- Li5Ti8O16 (P-42m): r²SCAN E_hull (compound itself excluded from the hull) 36 meV atom⁻¹
- trizinc diphosphate (Zn₃(PO₄)₂) (#2): r²SCAN E_hull (compound itself excluded from the hull) 14 meV atom⁻¹
- Y₅N₄ (#12): r²SCAN E_hull (compound itself excluded from the hull) 20 meV atom⁻¹, cohesive energy Ec 6.14 eV per atom, N(EF) 0.22 per eV per atom
- Ti12O23(O2) (Cm): r²SCAN E_hull (compound itself excluded from the hull) 39 meV atom⁻¹
- MoTeO₆ (#7): r2SCAN+U E_hull (compound itself excluded from the hull) 13 meV atom⁻¹
- BaMg₂O₃ (#36): r²SCAN E_hull (compound itself excluded from the hull) 90 meV atom⁻¹
- WCu3 (P-1): r²SCAN E_hull (compound itself excluded from the hull) 47 meV atom⁻¹, cohesive energy Ec 4.87 eV per atom
- KBaAu₄ (#191): r²SCAN E_hull (compound itself excluded from the hull) 16 meV atom⁻¹, N(EF) 0.24 per eV per atom
- Ta13Ir12Cu2 (I4/mmm): r²SCAN (remark: with spin-orbit coupling) E_hull (compound itself excluded from the hull) 44 meV atom⁻¹